Within DFT-PBEsol, Al5N6Sc (space group P3m1, no. 156) is found to have a unit cell volume (12 atoms) of 132.5 Å³ and a volume per atom of 11.04 Å³.
AlIn4Zr5 (space group P4/mmm, no. 123) was studied in DFT (r2SCAN), where its unit cell volume equals 214.1 Å³ and its number of formula units Z equals 1.